| Compound | Space group | System | Method | Remark | Result |
|---|---|---|---|---|---|
| rhombohedral calcium orthoborate (Ca₃(BO₃)₂) | R3̄c | calcium self-interstitial (Caᵢ) | r2SCAN with HSE06 band edges | further charges may be stable | emission width at 300 K (hole capture at charge 0) 1.10 eV |
| monoclinic tellurium dioxide (TeO₂) | C2/c | hydrogen interstitial (Hᵢ) | r2SCAN+rVV10 with HSE06 band edges | - | emission width at 300 K (hole capture at charge 0) 0.70 eV |
| Sc2WO6 | P42/mnm | interstitial Sc | r2SCAN with HSE06 band edges | further charges may be stable | emission width at 300 K (hole capture at charge +2) 0.68 eV |
| zinc-blende gallium nitride | - | gallium-site vacancy (V_{Ga}) | r2SCAN with HSE06 band edges | - | emission width at 300 K (electron capture at charge 0) 0.41 eV |
| forsterite (Mg2SiO4) | Pnma | Li on Mg's site, site 4a at 0 0 0 | r2SCAN with HSE06 band edges | further charges may be stable | emission width at 300 K (electron capture at charge 0) 0.82 eV |
| tetragonal Bi1 O8 P2 Y1 | I4̄m2 | lead atom occupying a bismuth lattice site (Pb_{Bi}) | r2SCAN with HSE06 band edges | - | emission width at 300 K (electron capture at charge 0) 0.71 eV |
| cubic B6 O13 Zn4 | I4̄3m | zinc self-interstitial (Znᵢ) | r2SCAN with HSE06 band edges | further charges may be stable | emission width at 300 K (hole capture at charge +1) 0.69 eV |
| MgTa2O6 | P42/mnm | interstitial Mg | r2SCAN with HSE06 band edges | further charges may be stable | emission width at 300 K (hole capture at charge +1) 0.72 eV |
| 3C-silicon carbide | F4̄3m | aluminum atom occupying a carbon lattice site (Al_{C}) | r2SCAN with HSE06 band edges | further charges may be stable | emission width at 300 K (hole capture at charge -1) 0.38 eV |
| monoclinic hafnium tetraiodide (HfI₄) | C2/c | copper interstitial (Cuᵢ) | r2SCAN+rVV10 with HSE06 band edges | - | emission width at 300 K (hole capture at charge 0) 0.38 eV |
| calcium metagermanate garnet | - | calcium-site vacancy (V_{Ca}), 16f (0.12, 0.0, 0.25) | r2SCAN with HSE06 band edges | further charges may be stable | emission width at 300 K (electron capture at charge -1) 0.69 eV |
| monoclinic calcium magnesium metasilicate (CaMgSi₂O₆) | C2/c | nitrogen atom occupying an oxygen lattice site (N_{O}), 8f (0.15, 0.49, 0.43) | r2SCAN with HSE06 band edges | - | emission width at 300 K (electron capture at charge 0) 0.84 eV |
| CuMgVO4 | Cmcm | Mg on Cu's site | r2SCAN with HSE06 band edges | further charges may be stable | emission width at 300 K (hole capture at charge 0) 0.52 eV |
| triclinic O9 P2 Ti2 | P1̄ | silicon atom occupying a titanium lattice site (Si_{Ti}), Wyck. 2i, x/a = 0.14, y/b = 0.38, z/c = 0.31 | r2SCAN with HSE06 band edges | - | emission width at 300 K (electron capture at charge +1) 0.79 eV |
| Na₂MgSi₅O₁₂ clinopyroxene | - | sodium-on-magnesium antisite defect (Na_{Mg}) | r2SCAN with HSE06 band edges | further charges may be stable | emission width at 300 K (electron capture at charge 0) 0.67 eV |
| orthorhombic Mg2 S4 Sn1 | Pnma | tin self-interstitial (Snᵢ) | r2SCAN with HSE06 band edges | further charges may be stable | emission width at 300 K (hole capture at charge 0) 0.38 eV |
| tetragonal O25 Ta9 V1 | I4̄ | chlorine atom occupying an oxygen lattice site (Cl_{O}), 8g (0.06, 0.43, 0.49) | r2SCAN with HSE06 band edges | - | emission width at 300 K (hole capture at charge 0) 0.72 eV |
| m-lanthanum vanadate | - | hydrogen interstitial (Hᵢ) | r2SCAN with HSE06 band edges | - | emission width at 300 K (hole capture at charge 0) 0.73 eV |
| w-BN | P63mc | interstitial Cu | r2SCAN with HSE06 band edges | - | emission width at 300 K (hole capture at charge 0) 0.55 eV |
| corundum (alumina) | - | antimony atom occupying an aluminum lattice site (Sb_{Al}) | r2SCAN with HSE06 band edges | further charges may be stable | emission width at 300 K (hole capture at charge 0) 0.79 eV |
| monoclinic Ca1 Mo1 O6 Sr2 | P2₁/c | lithium atom occupying a strontium lattice site (Li_{Sr}) | r2SCAN with HSE06 band edges | - | emission width at 300 K (electron capture at charge 0) 0.74 eV |